Calculated properties

Compound  Symmetry  Functional  Reflectance (450 nm) [%]  Reflectance (550 nm) [%]  Reflectance (633 nm) [%]  Reflectance (650 nm) [%]
La4GeS3  R-3m  r2SCAN+rVV10  28  28  24  23
Sr2Rh3PdSn4  P-4m2  DFT (r2SCAN)  43  56  61  62
TiNiRhGa  F-43m  DFT (r2SCAN)  47  47  50  51
BaPdGaAl  R3m  DFT (r2SCAN)  31  48  51  51
Ti4C3  C2/m  DFT (r2SCAN)  43  44  45  46
NiRuIr  Ama2  DFT (r2SCAN)  69  70  72  72
SrMg2Ag4Zn  R-3m  DFT (r2SCAN)  72  64  79  80
CaAgIn6  P4/mmm  DFT (r2SCAN)  72  70  68  69
Zr4AsN3  P6_3/mmc  DFT (r2SCAN)  59  69  73  74
YbRu3B2  P6/mmm  DFT (r2SCAN)  43  48  62  63
FeCoNiZn  F-43m  DFT (r2SCAN)  66  60  55  56
La3Pt3Bi4  I-43d  r2SCAN+rVV10  43  49  50  48
Nb2Au3  I4/mmm  DFT (r2SCAN)  53  57  57  60
Eu2Cd2As3  C2/m  r2SCAN+rVV10  40  37  36  36
Cr2CoNi  Pmmm  DFT (r2SCAN)  67  62  57  55
Pt2Ga  Pnma  DFT (r2SCAN)  51  58  62  62